DFT results

crystal & symmetry & functional & remark & result \\
\hline
Mg2Rh3Sn & P-3m1 & DFT-r2SCAN & - & elastic constant (C11) 273 GPa; elastic constant (C12) 96.0 GPa; elastic constant (C13) 89.7 GPa; elastic constant (C33) 287 GPa; elastic constant (C44) 78.0 GPa; elastic constant (C14) -9.5 GPa \\
trigonal RuCoAgF$_6$ & P$\bar{3}$1c & r²SCAN+U & - & elastic constant (C11) 94.9 GPa; elastic constant (C12) 62.2 GPa; elastic constant (C13) 46.9 GPa; elastic constant (C33) 50.2 GPa; elastic constant (C44) 16.5 GPa; elastic constant (C15) 3.1 GPa \\
beta-NiZrH & Cmcm & DFT-r2SCAN & - & elastic constant (C44) 75.2 GPa; elastic constant (C55) 76.5 GPa; elastic constant (C66) 13.2 GPa \\
tetragonal RuNb$_2$Hf$_2$ & I4/mmm & DFT-r2SCAN & - & elastic constant (C11) 276 GPa; elastic constant (C12) 98.3 GPa; elastic constant (C13) 114 GPa; elastic constant (C33) 264 GPa; elastic constant (C44) 49.5 GPa; elastic constant (C66) 60.2 GPa \\
triclinic VP$_2$S$_6$ & P1 & r²SCAN+rVV10 & - & elastic constant (C45) -0.2 GPa; elastic constant (C46) -2.7 GPa; elastic constant (C56) -0.1 GPa \\
hexagonal Os$_2$Rb$_3$Br$_9$ & P6$_3$/mmc & r²SCAN+rVV10 & - & elastic constant (C11) 35.1 GPa; elastic constant (C12) 12.8 GPa; elastic constant (C13) 8.6 GPa; elastic constant (C33) 34.9 GPa; elastic constant (C44) 6.4 GPa \\
Sc4CuAl3 & P4/mmm & DFT-r2SCAN & - & elastic constant (C11) 127 GPa; elastic constant (C12) 50.9 GPa; elastic constant (C13) 76.6 GPa; elastic constant (C33) 94.3 GPa; elastic constant (C44) 83.9 GPa; elastic constant (C66) 77.6 GPa \\
orthorhombic SnCrCuTe$_4$ & Imma & r²SCAN+rVV10 & - & elastic constant (C11) 87.2 GPa; elastic constant (C12) 41.2 GPa; elastic constant (C13) 43.4 GPa; elastic constant (C22) 88.5 GPa; elastic constant (C23) 47.3 GPa; elastic constant (C33) 87.1 GPa \\
monoclinic GaZn$_3$Ir$_2$Ca$_2$ & Cm & DFT-r2SCAN & - & elastic constant (C46) 3.1 GPa \\
ZrNi2Pt & P4/mmm & DFT-r2SCAN & - & elastic constant (C11) 317 GPa; elastic constant (C12) 155 GPa; elastic constant (C13) 151 GPa; elastic constant (C33) 286 GPa; elastic constant (C44) 109 GPa; elastic constant (C66) 81.8 GPa \\
triclinic C$_9$H$_{11}$BO$_4$ & P$\bar{1}$ & r²SCAN+rVV10 & - & elastic constant (C44) 16.6 GPa; elastic constant (C55) 11.7 GPa; elastic constant (C66) 9.3 GPa; elastic constant (C14) 0.5 GPa; elastic constant (C15) 4.1 GPa; elastic constant (C16) 2.2 GPa \\
rhombohedral AlIn$_2$Pd$_4$La & R$\bar{3}$m & DFT-r2SCAN & - & elastic constant (C11) 164 GPa; elastic constant (C12) 101 GPa; elastic constant (C13) 74.9 GPa; elastic constant (C33) 118 GPa; elastic constant (C44) 28.1 GPa; elastic constant (C14) 0.0 GPa \\
G-phase Ni$_{16}$Nb$_6$Si$_7$ & - & DFT-r2SCAN & - & elastic constant (C11) 400 GPa; elastic constant (C12) 156 GPa; elastic constant (C44) 121 GPa \\
C20H10O18Sm2 & P-1 & r²SCAN+rVV10 & - & elastic constant (C11) 84.6 GPa; elastic constant (C12) 48.4 GPa; elastic constant (C13) 40.8 GPa; elastic constant (C22) 136 GPa; elastic constant (C23) 37.3 GPa; elastic constant (C33) 47.7 GPa \\
monoclinic MoFeCa$_2$O$_6$ & P2$_1$/c & r²SCAN+U & - & elastic constant (C46) 0.5 GPa \\
triclinic Rb$_2$B$_4$O$_7$ & P$\bar{1}$ & DFT-r2SCAN & - & elastic constant (C24) 3.7 GPa; elastic constant (C25) 7.0 GPa; elastic constant (C26) -0.9 GPa; elastic constant (C34) -12.8 GPa; elastic constant (C35) -11.9 GPa; elastic constant (C36) 0.3 GPa \\
orthorhombic Cu$_4$Pd$_5$V & Pmma & DFT-r2SCAN & elastically unstable & elastic constant (C44) 86.5 GPa; elastic constant (C55) -16.2 GPa; elastic constant (C66) 85.2 GPa \\
orthorhombic NbZrO$_4$F & P222$_1$ & DFT-r2SCAN & - & elastic constant (C44) 84.1 GPa; elastic constant (C55) 38.9 GPa; elastic constant (C66) 40.2 GPa \\
Ni2Pt5B4 & C2/m & DFT-r2SCAN & - & elastic constant (C44) 75.1 GPa; elastic constant (C55) 62.4 GPa; elastic constant (C66) 64.3 GPa; elastic constant (C15) -3.8 GPa; elastic constant (C25) -25.2 GPa; elastic constant (C35) -87.4 GPa \\
rhombohedral Zn$_9$ZrHf$_2$ & R$\bar{3}$m & DFT-r2SCAN & - & elastic constant (C11) 190 GPa; elastic constant (C12) 74.8 GPa; elastic constant (C13) 87.3 GPa; elastic constant (C33) 194 GPa; elastic constant (C44) 73.3 GPa; elastic constant (C14) -2.8 GPa \\
anorpiment (As$_2$S$_3$) & - & r²SCAN+rVV10 & - & elastic constant (C11) 54.6 GPa; elastic constant (C12) 20.7 GPa; elastic constant (C13) 2.2 GPa; elastic constant (C22) 30.0 GPa; elastic constant (C23) 6.9 GPa; elastic constant (C33) 28.1 GPa \\
orthorhombic Ga$_2$Se$_3$ & Imm2 & r²SCAN+rVV10 & - & elastic constant (C11) 101 GPa; elastic constant (C12) 6.5 GPa; elastic constant (C13) 22.7 GPa; elastic constant (C22) 80.3 GPa; elastic constant (C23) 25.0 GPa; elastic constant (C33) 52.9 GPa \\
orthorhombic YBO$_2$Se & Cmc2$_1$ & DFT-r2SCAN & - & elastic constant (C11) 128 GPa; elastic constant (C12) 24.3 GPa; elastic constant (C13) 23.2 GPa; elastic constant (C22) 73.1 GPa; elastic constant (C23) 31.1 GPa; elastic constant (C33) 190 GPa \\
monoclinic Ir$_3$Si$_5$ & P2$_1$/c & DFT-r2SCAN & - & elastic constant (C46) -17.7 GPa \\
orthorhombic Al$_2$HfSc & Cmmm & DFT-r2SCAN & - & elastic constant (C11) 159 GPa; elastic constant (C12) 80.0 GPa; elastic constant (C13) 55.3 GPa; elastic constant (C22) 136 GPa; elastic constant (C23) 71.0 GPa; elastic constant (C33) 177 GPa \\
Sc2Fe3Si5 & P4/mnc & DFT-r2SCAN & - & elastic constant (C11) 350 GPa; elastic constant (C12) 82.6 GPa; elastic constant (C13) 76.1 GPa; elastic constant (C33) 269 GPa; elastic constant (C44) 105 GPa; elastic constant (C66) 115 GPa \\
monoclinic V$_5$C$_2$ & C2/c & DFT-r2SCAN & - & elastic constant (C46) -12.4 GPa \\
MgNi4Ag & F-43m & DFT-r2SCAN & - & elastic constant (C11) 233 GPa; elastic constant (C12) 109 GPa; elastic constant (C44) 80.3 GPa \\
orthorhombic Cu$_4$Rh$_3$Ti$_4$ & Immm & DFT-r2SCAN & - & elastic constant (C44) 75.2 GPa; elastic constant (C55) 54.1 GPa; elastic constant (C66) 113 GPa \\
monoclinic SnSrO$_3$ & P2$_1$/c & DFT-r2SCAN & - & elastic constant (C44) 71.0 GPa; elastic constant (C55) 62.2 GPa; elastic constant (C66) 51.3 GPa; elastic constant (C15) -19.5 GPa; elastic constant (C25) 14.2 GPa; elastic constant (C35) 4.4 GPa \\
orthorhombic AlWB & Cmcm & DFT-r2SCAN & - & elastic constant (C44) 213 GPa; elastic constant (C55) 186 GPa; elastic constant (C66) 197 GPa \\
tetragonal Pd$_8$Fe & I4/mmm & DFT-r2SCAN & - & elastic constant (C11) 292 GPa; elastic constant (C12) 106 GPa; elastic constant (C13) 161 GPa; elastic constant (C33) 233 GPa; elastic constant (C44) 93.5 GPa; elastic constant (C66) 38.5 GPa \\